Calculated properties

## LaFeIn2 (Cmcm)
r2SCAN results
electronic density of states at the Fermi level N(E_F): 0.48 per eV per atom

## Ga1 Hf1 Mo1 Zr1 (#99)
HSE06 results
mean atomic volume: 18.6 A^3/atom

## F1 N3 O2 S4 (#14)
r2SCAN+rVV10 results
electric field gradient V_zz at F: 23.7 ×10²¹ V/m²
F quadrupolar asymmetry parameter η_Q: 0.04

## Ga1 Li2 Mo4 O16 Rb3 (#122)
r2SCAN results
formation energy from the elements: -2.24 eV per atom